Computed values

With PBEsol, we obtain for Al6NP4As (P3m1, trigonal) (at 8 GPa) an average volume per atom of 17.7 A^3/atom.
Calculations on Co4MnS8 (C2/m, monoclinic) (at 300 K) with r2SCAN yield a heat-carrier mean free path (median) of 35 nm, a median heat-carrier speed of 3.1 km/s and a median relaxation time of heat-carrying phonons of 12 ps.
Calculations on ordered Ga0.75Al0.25N (Pm, monoclinic) with strained cells' stresses (r2SCAN) yield a longitudinal modulus M passed to AMSET of 358 GPa.
With r2SCAN+rVV10, we obtain for Rb3Pu3TaSe8 (R-3m, rhombohedral) a DOS(EF) (with SOC) of 0.36 per eV per atom.
With r2SCAN+rVV10, we obtain for a-As22Ge12Te66 (remark: a learned potential made the glass) a mass density of 5.387 g/cm^3, a Young's modulus E of 20.113 GPa, a mean coordination of 2.527, a bond length (mean) of 2.670 angstrom and a formation energy of 0.089 eV atom⁻¹.
With r2SCAN, we obtain for Mg5CuZn4 (P4/mmm, tetragonal) a number of 3d electrons per copper atom in filled states of 9.9, a copper 3d band centre (filled states only, Fermi level at zero) of -3.31 eV, a number of 3d electrons per zinc atom in filled states of 10 and a zinc 3d band centre (filled states only, Fermi level at zero) of -7.72 eV.
With HSE06, we obtain for Ba2OsH6 (Fm-3m, cubic) a computed direct band gap of 3.392 eV.
Calculations on an orthorhombic MgB7(010)/orthorhombic Na2S5(110) junction with r2SCAN+rVV10 yield a work of separation per unit area of 2.58 J/m^2, a shortest nearest-neighbour distance across the interface of 1.86 angstrom and an interfacial dipole shift of 0.09 eV.